r2SCAN+rVV10 run on EuUBr₆ [C2/c] finished: absolute value of the spin moment μS at the Eu site (SOC included) = 6.66 μB, absolute value of the spin moment μS at the U site (SOC included) = 2.01 μB, total ms (with SOC) = 2.14 μB per formula unit
r2SCAN+rVV10 run on Rb2MgUTe4 [P2/m] finished: net magnetic moment μ = 0.25 Bohr magnetons per atom
DFT (r2SCAN) run on elemental chromium (Cr) [Im3̄m], shear strain of +6.75% between the [001] and [110] directions finished: average nearest-neighbor distance ⟨dNN⟩ = 2.365 Å, shortest Cr–neighbor distance in the first coordination shell = 2.365 Å, maximum first-shell bond length around chromium = 2.520 Å
HSE06+D3(BJ) run on NbOCl₂Br [C2], Se incorporated on the Br sublattice, substitution level 1/6 (remark: doubtful) finished: theoretical maximum gap around the Fermi energy = 1.548 eV